In4CdSr [Cmcm]
functional: r2SCAN
magnetic moment: 0.00 μB/formula unit

GaNaOSe [P63/m]
functional: r2SCAN+rVV10
magnetic moment: 0.00 μB/formula unit

Nb3Ti5 [Pmm2]
functional: r2SCAN
magnetic moment: 0.00 μB/formula unit

MnInI3 [C2/m]
functional: BEEF-vdW
remark: not the ground state
magnetic moment: 5.0 μB/formula unit

Mn2CaK3Cl9 [P-3m1]
functional: r2SCAN+U+rVV10
magnetic moment: 0.00 μB/formula unit

MnCu16Ca15O32 [I4/mmm]
functional: r2SCAN+U
magnetic moment: 9.00 μB/formula unit

TiO2 [P-31m]
functional: r2SCAN+rVV10
magnetic moment: 0.00 μB/formula unit

NiPd2Ta [P4/mmm]
functional: LDA
magnetic moment: 0.00 μB/formula unit

ordered inverse spinel zinc orthotitanate
functional: r2SCAN
magnetic moment: 0.00 μB/formula unit

Tl3SbSe3 [R3m]
functional: optB86b-vdW
magnetic moment: 0.00 μB/formula unit

Sn2CdMnCu4S8 [Amm2]
functional: RPBE
remark: another spin order may be lower
magnetic moment: 4.96 μB/formula unit

Ni2Co2Mn3Mg [Pn-3m]
functional: r2SCAN
magnetic moment: 13.14 μB/formula unit

KBa3Sr4Ir4Ta4O24 [P-43m]
functional: r2SCAN
magnetic moment: 0.00 μB/formula unit

CrSeI [P21/m]
functional: HSE06
remark: another spin order may be lower
magnetic moment: 3.0 μB/formula unit

LiFe6Si3Ge [R3m]
functional: PBEsol
remark: another spin order may be lower
magnetic moment: 8.98 μB/formula unit

Ba2H3I [P-3m1]
functional: r2SCAN
magnetic moment: 0.00 μB/formula unit